Simulation summary

Compound; Functional; Remark; Result
1L GeSe in contact with Ga(010); r2SCAN+rVV10; the sheet didn't stay whole; "ideal work of separation (unrelaxed) 1.131 J m-2; sheet-to-surface distance 2.55 Å; contact work function 4.826 eV; change in vacuum level upon adsorption of the 2D material -0.379 eV"
1L MoSSe (S side down) in contact with Mg(0001); r2SCAN+rVV10; -; "ideal work of separation (unrelaxed) 0.708 J m-2; sheet-to-surface distance 2.61 Å; contact work function 3.82 eV"
1L GaTe in contact with In(001); r2SCAN+rVV10; -; "ideal work of separation (unrelaxed) 0.308 J m-2; sheet-to-surface distance 3.46 Å; contact work function 4.04 eV; change in vacuum level upon adsorption of the 2D material -0.0466 eV"
1L GeSe in contact with Ir(110); r2SCAN+rVV10; the sheet didn't stay whole; "ideal work of separation (unrelaxed) 4.885 J m-2; contact work function 4.836 eV"
1L SnSe2 in contact with Ta2Se; r2SCAN+rVV10; -; "ideal work of separation (unrelaxed) 0.436 J m-2; sheet-to-surface distance 3.042 Å; contact work function 3.747 eV; change in vacuum level upon adsorption of the 2D material 1.422 eV"
monolayer SnO on Hf(10-10); r2SCAN+rVV10; the sheet didn't stay whole; "ideal work of separation (unrelaxed) 3.552 J m-2; sheet-to-surface distance 2.039 Å; contact work function 3.985 eV; change in vacuum level upon adsorption of the 2D material -0.145 eV"
monolayer α-In2Se3 (octahedral In down) on ZrC(100); r2SCAN+rVV10; -; "ideal work of separation (unrelaxed) 0.624 J m-2; sheet-to-surface distance 2.965 Å; contact work function 4.067 eV; change in vacuum level upon adsorption of the 2D material -0.301 eV"
monolayer WSi2N4 on CuZn(110); r2SCAN+rVV10; -; "ideal work of separation (unrelaxed) 0.348 J m-2; sheet-to-surface distance 3.42 Å; contact work function 4.86 eV; change in vacuum level upon adsorption of the 2D material -0.528 eV"
1L WSSe (Se side down) in contact with PtTe; r2SCAN+rVV10; -; "ideal work of separation (unrelaxed) 0.328 J m-2; sheet-to-surface distance 3.506 Å; contact work function 4.774 eV; change in vacuum level upon adsorption of the 2D material 0.657 eV"
1L WSSe (S side down) in contact with Ti(10-10); r2SCAN+rVV10; the sheet didn't stay whole; "ideal work of separation (unrelaxed) 3.786 J m-2; sheet-to-surface distance 1.553 Å; contact work function 3.945 eV; change in vacuum level upon adsorption of the 2D material 0.373 eV"
1L SnS2 in contact with Ru(11-20); r2SCAN+rVV10; the sheet didn't stay whole; "ideal work of separation (unrelaxed) 7.058 J m-2; sheet-to-surface distance 1.24 Å; contact work function 4.445 eV; change in vacuum level upon adsorption of the 2D material 1.206 eV"
1L ZrSe3 in contact with Td-WTe2; r2SCAN+rVV10; -; "ideal work of separation (unrelaxed) 0.272 J m-2; sheet-to-surface distance 3.44 Å; contact work function 4.71 eV; change in vacuum level upon adsorption of the 2D material 0.200 eV"
1L HfS2 in contact with HfSiS; r2SCAN+rVV10; -; "ideal work of separation (unrelaxed) 0.264 J m-2; sheet-to-surface distance 3.27 Å; contact work function 4.73 eV; change in vacuum level upon adsorption of the 2D material 0.415 eV"
1L ZrS2 in contact with Au(111); r2SCAN+rVV10; -; "ideal work of separation (unrelaxed) 0.621 J m-2; sheet-to-surface distance 2.671 Å; contact work function 5.282 eV; change in vacuum level upon adsorption of the 2D material -0.006 eV"
1L PdSe2 in contact with Au(100); r2SCAN+rVV10; -; "ideal work of separation (unrelaxed) 0.983 J m-2; sheet-to-surface distance 2.444 Å; contact work function 5.166 eV; change in vacuum level upon adsorption of the 2D material -0.589 eV"
1L WSSe (S side down) in contact with Mo(100); r2SCAN+rVV10; -; "ideal work of separation (unrelaxed) 1.84 J m-2; sheet-to-surface distance 2.20 Å; contact work function 3.91 eV; change in vacuum level upon adsorption of the 2D material -0.0883 eV"